{"formula": "BInP2", "sg": "P-4m2, tetragonal", "xc": "GGA-PBEsol", "density [g/cm³]": 4.447, "mean distance to the nearest neighbour [Å]": 2.165, "mean distance from In to its 4 nearest neighbours [Å]": 2.481, "mean distance from B to its 4 nearest neighbours [Å]": 2.060}
{"formula": "La-Ni-Zn compound LaNi4Zn", "sg": "P-6m2, hexagonal", "xc": "r²SCAN", "density [g/cm³]": 8.36, "cohesive energy [eV/atom]": 4.29, "states at Fermi level [per eV per atom]": 0.67}
{"formula": "B2CCe", "sg": "R-3m, rhombohedral", "xc": "r²SCAN", "density [g/cm³]": 6.06, "energy above competing phases [meV/atom]": -29, "cohesive energy [eV/atom]": 6.59, "states at Fermi level [per eV per atom]": 0.54}
{"formula": "magnesium nickel oxide Mg3NiO4", "sg": "Pm-3m, cubic", "xc": "r2SCAN+rVV10", "density [g/cm³]": 4.45, "energy above competing phases [meV/atom]": -5, "cohesive energy [eV/atom]": 5.31}
{"formula": "MgHgSiS4", "sg": "I-4", "xc": "r2SCAN+rVV10", "density [g/cm³]": 4.07, "energy above competing phases [meV/atom]": 50, "cohesive energy [eV/atom]": 3.66}
{"formula": "Ti-Cu-Al compound TiCuAl2", "sg": "P4/mmm, tetragonal", "xc": "r²SCAN", "density [g/cm³]": 4.75, "energy above competing phases [meV/atom]": -13, "cohesive energy [eV/atom]": 4.35, "states at Fermi level [per eV per atom]": 0.43}
{"formula": "Ba3Bi2O7", "sg": "I4/mmm", "xc": "r²SCAN", "density [g/cm³]": 7.37, "cohesive energy [eV/atom]": 4.67, "states at Fermi level [per eV per atom]": 0.15}
{"formula": "lanthanum yttrium telluride LaYTe3", "sg": "Cmcm, orthorhombic", "xc": "BEEF-vdW", "density [g/cm³]": 5.84}
{"formula": "lutetium iridium germanide Lu2Ir3Ge", "sg": "P63/mmc, hexagonal", "xc": "r²SCAN", "density [g/cm³]": 16.10, "cohesive energy [eV/atom]": 6.58, "states at Fermi level [per eV per atom]": 0.492}
{"formula": "CrGeMnO6", "sg": "C2/m, monoclinic", "xc": "r2SCAN+U", "density [g/cm³]": 5.44}
{"formula": "CF6OS2", "sg": "P1, triclinic", "xc": "r2SCAN+D4", "density [g/cm³]": 2.15, "energy above competing phases [meV/atom]": 179}
{"formula": "Sr-Zn compound SrZn2", "sg": "Fd-3m, cubic", "xc": "r²SCAN", "density [g/cm³]": 5.41, "energy above competing phases [meV/atom]": 84, "cohesive energy [eV/atom]": 1.74, "states at Fermi level [per eV per atom]": 0.65}
{"formula": "Hg2HfCl6", "sg": "I-4", "xc": "r2SCAN+rVV10", "density [g/cm³]": 4.64, "energy above competing phases [meV/atom]": 69, "cohesive energy [eV/atom]": 3.25}
{"formula": "Sc2OSe2", "sg": "I4/mmm", "xc": "r²SCAN", "density [g/cm³]": 3.89, "energy above competing phases [meV/atom]": 251, "cohesive energy [eV/atom]": 5.54, "states at Fermi level [per eV per atom]": 0.07}
{"formula": "calcium manganese tin oxide Ca2MnSnO6", "sg": "P21/c, monoclinic", "xc": "r2SCAN+U", "density [g/cm³]": 5.12, "energy above competing phases [meV/atom]": 24}
{"formula": "Zr-Ti-Nb compound ZrTi2Nb6", "sg": "P-3m1, trigonal", "xc": "GGA-PBE", "density [g/cm³]": 7.47, "energy above competing phases [meV/atom]": 26, "cohesive energy [eV/atom]": 6.50, "states at Fermi level [per eV per atom]": 1.37}
{"formula": "cesium potassium hydride CsKH2", "sg": "P4/mmm, tetragonal", "xc": "GGA-PBEsol", "density [g/cm³]": 2.661, "mean distance to the nearest neighbour [Å]": 2.999, "mean distance from K to its 6 nearest neighbours [Å]": 3.006, "mean distance from Cs to its 6 nearest neighbours [Å]": 3.006}
{"formula": "B2BeO4", "sg": "Cc, monoclinic", "xc": "r²SCAN", "density [g/cm³]": 3.17, "cohesive energy [eV/atom]": 6.61}
{"formula": "RuBe3", "sg": "Fm-3m", "xc": "r²SCAN", "density [g/cm³]": 5.66, "cohesive energy [eV/atom]": 4.64, "states at Fermi level [per eV per atom]": 0.264}
{"formula": "rubidium copper hafnium telluride RbCuHfTe3", "sg": "P21/m, monoclinic", "xc": "r2SCAN+rVV10", "density [g/cm³]": 6.38, "cohesive energy [eV/atom]": 4.10}
{"formula": "potassium chromium fluoride KCrF3", "sg": "I4/mcm, tetragonal", "xc": "r2SCAN+rVV10", "density [g/cm³]": 3.43, "cohesive energy [eV/atom]": 4.37}
{"formula": "Ce-Co-Ni compound Ce3Co5Ni", "sg": "Imma, orthorhombic", "xc": "GGA-PBE", "density [g/cm³]": 9.64, "energy above competing phases [meV/atom]": -5, "cohesive energy [eV/atom]": 5.05, "states at Fermi level [per eV per atom]": 0.97}
{"formula": "V2O5", "sg": "C2/m", "xc": "r2SCAN+rVV10", "density [g/cm³]": 3.46, "cohesive energy [eV/atom]": 5.90, "measured": "V2O5 (Pmmn): density = 3.36 g/cm³ (293 K); V2O5 (orthorhombic, Pmmn): cohesive energy = 3802 kJ/mol (atomization energy at 0 K)"}
{"formula": "Cl5Sb", "sg": "C2/m, monoclinic", "xc": "PBE+D3", "density [g/cm³]": 2.93}